First-principles data

At the r2SCAN level, Ba6PtCuAu2 (space group R3, rhombohedral) shows a heat of formation of -0.50 eV per atom.